When Ni2 Pd1 Te3 (P2₁/m) is calculated with r²SCAN+rVV10, the imaginary dielectric function ε2 (interband only) at 0.5 eV is 77, the imaginary dielectric function ε2 (interband only) at 0.75 eV is 53, the imaginary dielectric function ε2 (interband only) at 1 eV is 36, the imaginary dielectric function ε2 (interband only) at 1.25 eV is 26, the imaginary dielectric function ε2 (interband only) at 1.5 eV is 21 and the imaginary dielectric function ε2 (interband only) at 2 eV is 12.